Simulation summary

BaSi4O9 (P321), Ba vacancy / HSE06 / ε(0/2−) − E_v 1.24 eV / E_c − ε(0/2−) 5.21 eV
BaAgScS₃ (Pnma), scandium-site manganese (Mn(Sc)) / HSE06 / ε(0/−) − E_v 0.16 eV / E_c − ε(0/−) 1.73 eV
BaZrN₂ (P4/nmm), zirconium self-interstitial (Zrᵢ) / DD-RSH-CAM (remark: further charges may be stable) / ε(+/0) − E_v 2.37 eV / E_c − ε(+/0) 0.00 eV
bixbyite In2O3 (Ia-3), C on O's site next to W on In's site / PBE0 (remark: C_O–W_In(+6) has rearranged away from the named sites; the host may rearrange around C_O–W_In(+6); C_O–W_In(+6) may not be converged; C_O–W_In(+5) has rearranged away from the named sites; the host may rearrange around C_O–W_In(+5); C_O–W_In(+5) may not be converged; a level of C_O–W_In may be missing) / ε(6+/5+) − E_v 1.50 eV
ordered BeTe₀.₆Se₀.₄ (I-4m2), beryllium-site lithium (Li(Be)), Wyckoff site 2a, x = 0, y = 0, z = 0 / HSE06 / ε(0/−) − E_v 0.11 eV / E_c − ε(0/−) 2.55 eV
Rb₂NaAl₆F₂₁ (C2), fluorine self-interstitial (Fᵢ) / r²SCAN with HSE06 band edges (remark: By its imaginary polar vibration the perfect crystal would distort at 0 K, and these numbers are for the undistorted form) / ε(+/0) − E_v 1.34 eV / E_c − ε(+/0) 8.22 eV / ε(0/−) − E_v 4.50 eV / E_c − ε(0/−) 5.07 eV
C₉H₅CrNO₄ (P2₁/c), oxygen vacancy (V(O)), 4e (0.45, 0.62, 0.05) / r²SCAN+rVV10 with HSE06 band edges / ε(+/0) − E_v 0.23 eV / E_c − ε(+/0) 2.46 eV / ε(0/−) − E_v 2.31 eV / E_c − ε(0/−) 0.38 eV
Ba₂AgSb (Fm-3m), antimony-site selenium (Se(Sb)) / r²SCAN+rVV10 with HSE06 band edges / ε(+/0) − E_v 0.47 eV / E_c − ε(+/0) 0.00 eV
Y₄Si₂O₇S₃ (I4₁/amd), silicon-site phosphorus (P(Si)) / HSE06 / ε(+/−) − E_v 2.92 eV / E_c − ε(+/−) 0.61 eV
LaTmO₃ (Pnma), oxygen vacancy (V(O)), direct coordinates 0.45 0.25 0.62, Wyckoff symbol 4c / DD-RSH-CAM (remark: further charges may be stable; 4f levels left out) / ε(2+/+) − E_v 4.07 eV / E_c − ε(2+/+) 3.68 eV / ε(+/0) − E_v 5.12 eV / E_c − ε(+/0) 2.62 eV / ε(0/−) − E_v 6.57 eV / E_c − ε(0/−) 1.18 eV
Na₄CdU₃N₈ (R-3m), uranium-site nickel (Ni(U)) / HSE06 / ε(3+/+) − E_v 0.16 eV / E_c − ε(3+/+) 2.11 eV
CaCN₂ (R-3m), calcium-site lanthanum (La(Ca)) / HSE06 / ε(+/−) − E_v 3.98 eV / E_c − ε(+/−) 0.84 eV
BaSb2Se4 (P21/c), F on Se's site, site 4e at 0.23 0.16 0.57 / HSE06 / ε(+/−) − E_v 0.93 eV / E_c − ε(+/−) 0.71 eV
CaY2ZrO6 (R3), N on O's site, site 9b at 0.01 0.37 0.78 / DD-RSH-CAM / ε(3+/2+) − E_v 2.33 eV / E_c − ε(3+/2+) 5.26 eV / ε(0/−) − E_v 3.51 eV / E_c − ε(0/−) 4.07 eV
Cu₂MgSiSe₃S (Cm), selenium vacancy (V(Se)), Wyckoff site 2a, x = 0.64, y = 0, z = 0.23 / HSE06 / ε(2+/0) − E_v 0.51 eV / E_c − ε(2+/0) 1.71 eV / ε(0/−) − E_v 1.78 eV / E_c − ε(0/−) 0.44 eV / ε(−/2−) − E_v 1.97 eV / E_c − ε(−/2−) 0.25 eV
2H-WSe₂, tungsten-site scandium (Sc(W)) / DD-RSH-CAM (remark: further charges may be stable) / ε(0/−) − E_v 0.48 eV / E_c − ε(0/−) 1.04 eV / ε(−/2−) − E_v 0.91 eV / E_c − ε(−/2−) 0.60 eV
CdGaSbSe (R3m), Ga on Cd's site / HSE06 / ε(+/0) − E_v 0.97 eV / E_c − ε(+/0) 0.00 eV
cubic BaF2 (Fm-3m), Ba vacancy / HSE06 (remark: further charges may be stable) / ε(−/2−) − E_v 1.62 eV / E_c − ε(−/2−) 7.14 eV
chalcopyrite CdGeAs₂ (I-42d), germanium-site nickel (Ni(Ge)) / r²SCAN+rVV10 with HSE06 band edges / ε(0/−) − E_v 0.30 eV / E_c − ε(0/−) 0.22 eV
La₁₀Se₁₉ (P4₂/n), selenium-site arsenic (As(Se)), 8g site at (0.07, 0.61, 0.75) / r²SCAN+rVV10 with HSE06 band edges (remark: further charges may be stable) / ε(+/−) − E_v 0.30 eV / E_c − ε(+/−) 0.75 eV
BaS₂ (C2/c), sulfur-site chlorine (Cl(S)) / HSE06 (remark: further charges may be stable) / ε(+/−) − E_v 1.54 eV / E_c − ε(+/−) 1.16 eV
ordered Cd₀.₅Zn₀.₅S (P-4m2), sulfur-on-zinc antisite defect (S(Zn)) / HSE06 / ε(2+/+) − E_v 0.13 eV / E_c − ε(2+/+) 2.41 eV / ε(+/0) − E_v 0.71 eV / E_c − ε(+/0) 1.83 eV / ε(0/−) − E_v 1.86 eV / E_c − ε(0/−) 0.68 eV
moganite (SiO₂), lithium at an interstitial site (Liᵢ) / r²SCAN with HSE06 band edges (remark: further charges may be stable) / ε(+/0) − E_v 6.32 eV / E_c − ε(+/0) 1.46 eV
Sr₂CuO₂Br (R-3m), hydrogen at an interstitial site (Hᵢ) / HSE06 / ε(+/0) − E_v 2.42 eV / E_c − ε(+/0) 1.77 eV / ε(0/−) − E_v 2.64 eV / E_c − ε(0/−) 1.55 eV